DFT-HSE06 gives the (001) facet of ZnAu in P213 (5.0 Å thick layer) an E_vac − EF of 4.59 eV.

r2SCAN with HSE06 band edges gives Ni3Sb/GaN(0001) (remark: this method failed its lab check) an Ec − EF at the interface of 0.67 eV and an EF − Ev at the interface of 2.48 eV.

DFT-r2SCAN gives Al3AuCa3Ge2 in P-62m a single-crystal elastic constant C11 of 131 GPa, a single-crystal elastic constant C12 of 33.1 GPa, a single-crystal elastic constant C13 of 35.9 GPa, a single-crystal elastic constant C33 of 155 GPa and a single-crystal elastic constant C44 of 68.4 GPa.

r2SCAN+rVV10 predicts that Rh3LaBa7 in R3m has a heat of formation of -0.25 eV per atom.

DFT-r2SCAN gives Y2(SeO4)3 (yttrium selenate) in R-3c an electron mass m* in the basal (ab) plane of 0.71 m₀ and a me* along c of 0.78 m₀.

DFT-PBEsol predicts that NiPtZr2Ge4 in Pm has a unit-cell edge length a of 5.629 Å, a lattice constant b of 3.791 Å and a c-axis length of 6.375 Å.

DFT-r2SCAN gives HfSc2C2 in P-3m1 a computed energy gap of 0.00 eV.

r2SCAN+rVV10 predicts that BiAgMg in F-43m has a single-crystal elastic constant C11 of 74.4 GPa, a single-crystal elastic constant C12 of 53.8 GPa and a single-crystal elastic constant C44 of 27.8 GPa.

r2SCAN with HSE06 band edges gives Y/CdS(10-10) (remark: this method failed a lab check: a barrier's change between two contacts on one III–V crystal; this method failed a lab check: a barrier's change between two nitrides or other such compounds on Si or Ge) an Ec − EF at the interface of 0.04 eV and an EF − Ev at the interface of 2.12 eV.

r2SCAN with spin–orbit coupling predicts that conduction electrons in CdAg2SiSe3S in Cm has a peak thermoelectric power factor per relaxation time at 300 K of 1.5 ×10¹⁰ W/(m K² s), a peak thermoelectric power factor per relaxation time at 600 K of 4.2 ×10¹⁰ W/(m K² s) and a peak thermoelectric power factor per relaxation time at 900 K of 7.6 ×10¹⁰ W/(m K² s).

DFT-r2SCAN predicts that Cu4Mo5O17 in P-1 (remark: without LO-TO splitting) has a highest phonon wavenumber at q = 0 (without LO–TO splitting) of 909 cm⁻¹.

r2SCAN+rVV10 gives TbBr3 (terbium(III) bromide) in P63/mmc (remark: 4f levels left out) a distance to the convex hull of 106 meV atom⁻¹ and a D_calc of 4.40 g/cc. In the lab, TbBr3 (FeCl3 type, R-3) shows a density of 4.67 g/cm³.